crystal & symmetry & functional & distance to the next valence band [eV] \\
\hline
cubic Cd$_4$Be$_3$Si$_3$O$_{12}$S & P$\bar{4}$3n & DFT (r2SCAN) & 0.00 \\
monoclinic KPr(SeO$_4$)$_2$ & P2$_1$/c & DFT (r2SCAN) & 0.00 \\
triclinic Y$_2$Cr$_3$O$_{12}$ & P$\bar{1}$ & DFT (r2SCAN) & 0.04 \\
monoclinic K$_2$Se$_2$O$_7$ & C2/c & DFT (r2SCAN) & 0.00 \\
pyrochlore Ca$_2$Sb$_2$O$_7$ & - & DFT (r2SCAN) & 0.00 \\
orthorhombic NaSi$_3$As$_3$ & Pbam & DFT (r2SCAN) & 0.00 \\
monoclinic MgGa$_2$TeS$_6$ & C2/c & DFT (r2SCAN) & 0.05 \\
C15H18N4 & P-1 & r2SCAN+rVV10 & 0.18 \\
trigonal NaMgTeI & P3m1 & r2SCAN+rVV10 & 0.00 \\
triclinic C$_{18}$H$_{20}$O$_2$ & P$\bar{1}$ & r2SCAN+rVV10 & 0.02 \\
rhombohedral Na$_2$AgScCl$_6$ & R3 & r2SCAN+rVV10 & 0.00 \\
rhombohedral Sb$_2$Se$_3$ & - & r2SCAN+rVV10 & 1.58 \\
monoclinic C$_{11}$H$_{13}$BrO & P2$_1$ & r2SCAN+rVV10 & 0.00 \\
Ac2SnCl2 & P-3m1 & r2SCAN+rVV10 & 0.00 \\
LiTlPbCl6 & P-31c & r2SCAN+rVV10 & 0.34 \\
SrGaAlSe4 & P4/nbm & r2SCAN+rVV10 & 0.00 \\
cubic Ba$_2$PdZrO$_6$ & Fm$\bar{3}$m & DFT (r2SCAN) & 0.00 \\
monoclinic TaNbO$_2$N$_2$ & C2/m & DFT (r2SCAN) & 0.06 \\
alamosite (PbSiO$_3$) & - & DFT (r2SCAN) & 0.00 \\
rhombohedral AgAsP$_2$Se$_6$ & R$\bar{3}$ & r2SCAN+rVV10 & 0.04 \\
Na2YBiS4 & P2/m & DFT (r2SCAN) & 0.64 \\
Li6Pt2O7 & P-1 & DFT (r2SCAN) & 0.12 \\
monoclinic Rb$_2$NaAl$_3$F$_{12}$ & P2$_1$/m & DFT (r2SCAN) & 0.00 \\
C10H13BrN2O4 & P21 & r2SCAN+rVV10 & 0.09 \\